DFT results

[PBEsol] NbPt₃W₂ (space group P4/mmm, tetragonal): Poisson's ratio (Hill average) = 0.285, longitudinal speed of sound in a polycrystal = 5.142 km/s, transverse speed of sound in a polycrystal = 2.817 km/s, elastic Debye temperature = 376.5 K
[PBEsol] AgAuNi₂ (space group P2/m, monoclinic): Poisson's ratio (Hill average) = 0.347, longitudinal speed of sound in a polycrystal = 4.498 km/s, transverse speed of sound in a polycrystal = 2.180 km/s, elastic Debye temperature = 304.4 K